Simulation summary

Calculations on GaIrMn (space group Pnma) with r²SCAN yield a unit-cell volume of 169.6 Å³ and a number of formula units Z of 4.
With r²SCAN, we obtain for V2NaF6 (space group P4/nbm) a conventional cell volume of 238.0 Å³ and a number of atoms in the cell of 18.